Simulation summary

GGA-PBEsol gives defect chalcopyrite ZnGa2Se4 (I-4) a unit cell volume of 329.2 Å³ and a number of atoms in the cell of 14. PET-OMat-S (machine-learned potential) gives wurtzite CdS a unit-cell volume of 104.7 Å³ and a number of atoms in the cell of 4. r²SCAN+rVV10 gives MgGaBi (P3m1) a cell volume V (Z = 1) of 75.27 Å³ and a volume per atom of 25.09 Å³. r²SCAN predicts that B1 AlP has a volume of the conventional unit cell (Z = 4) of 129.1 Å³. Stillinger-Weber (force field) gives Hg5SeTe4 (I-4m2, no. 119) a volume of the conventional unit cell of 650.7 Å³ and a number of atoms in the cell of 20. r²SCAN predicts that half-Heusler MgCuSn has a volume of the unit cell (12 atoms) of 235.8 Å³. PET-OMAD-S (machine-learned potential) gives Sn4PbGeSe6 (C2/m, no. 12) a unit-cell volume (24 atoms) of 620.5 Å³. GGA-PBE predicts that Na2CuClBr2 (P3m1, no. 156) has a unit cell volume of 140.5 Å³, a number of formula units Z of 1 and a volume per atom of 23.42 Å³. RPBE predicts that Li2GeO3 (Cmc21, no. 36) has a unit cell volume (Z = 4) of 276.2 Å³. SevenNet-0 (machine-learned potential) predicts that ZrNb2Al4 (I4/mmm) has a volume of the conventional unit cell of 252.1 Å³ and a number of formula units Z of 2. PET-MAD-S 1.6+D3(BJ) (machine-learned potential) predicts that BaSr3Pt4Te4 (C2/m) has a volume of the unit cell of 643.0 Å³ and a number of atoms in the cell of 24. r²SCAN predicts that NaAsSeS (Cc) has a unit cell volume of 402.6 Å³, a number of formula units Z of 4 and a volume per atom of 25.16 Å³. GGA-PBEsol predicts that MgGeNAs (P3m1, no. 156) has a volume of the conventional unit cell (4 atoms) of 71.57 Å³ and a volume per atom of 17.89 Å³. CHGNet 0.3.0 (machine-learned potential) gives CsScMo2O8 (P-3m1) a cell volume V (Z = 1) of 254.9 Å³. r²SCAN+rVV10 gives LaSnS (P4/nmm) a cell volume (Z = 2) of 158.9 Å³. GGA-PBEsol predicts that Li2AlH5 (P4/mmm) has a unit-cell volume (Z = 1) of 79.23 Å³. r²SCAN gives Be2TaN3 (P-3m1, no. 164) a unit cell volume of 55.38 Å³ and a number of formula units Z of 1. r²SCAN gives Zr3TaOs3Si2 (P-62m, no. 189) a unit cell volume of 152.8 Å³ and a number of atoms in the cell of 9. MS2 gives Cs2AlGaS4 (C2, no. 5) a conventional cell volume of 503.5 Å³, a number of formula units Z of 2 and a volume per atom of 31.47 Å³. GGA-PBEsol predicts that Zr5Ru4Co (P4/mmm, no. 123) has a volume of the unit cell of 166.0 Å³ and a number of atoms in the cell of 10. PET-OMat-S (machine-learned potential) gives MgYAlPb2 (P3m1, no. 156) a volume of the conventional unit cell (5 atoms) of 138.8 Å³ and a volume per atom of 27.76 Å³. HSE12 predicts that Rb2Ag2ThO4 (C2/m, no. 12) has a unit cell volume (18 atoms) of 355.5 Å³ and a volume per atom of 19.75 Å³. r²SCAN+rVV10 predicts that PtTe (R-3m, no. 166) has a volume of the unit cell (hexagonal axes, Z = 6) of 276.7 Å³. r²SCAN gives Cs5Fe2P4 (C2) a conventional cell volume (Z = 2) of 797.1 Å³. r²SCAN predicts that La3ThTi2V2O12 (P1, no. 1) has a volume of the unit cell of 248.4 Å³ and a number of atoms in the cell of 20. r²SCAN gives Ga2AlAs3 (Imm2) a unit-cell volume (12 atoms) of 273.6 Å³. r²SCAN+rVV10 gives LaWBO6 (P21, no. 4) a cell volume V of 228.1 Å³, a number of atoms in the cell of 18 and a volume per atom of 12.67 Å³. r²SCAN+U gives Cu2FeVO4 (C2/m) a cell volume V of 181.4 Å³ and a number of atoms in the cell of 16. r²SCAN gives AgCu5 (P-62m, no. 189) a volume of the conventional unit cell of 74.88 Å³ and a number of formula units Z of 1. HSE predicts that Cd5ZnS4Te2 (P3m1, no. 156) has a unit-cell volume of 331.1 Å³ and a number of atoms in the cell of 12. r²SCAN gives HfTaTc2 (Fm-3m, no. 225) a unit cell volume (Z = 4) of 263.7 Å³. GGA-PBEsol gives In2AlGaSe4 (I-42m, no. 121) a volume of the conventional unit cell (16 atoms) of 396.8 Å³.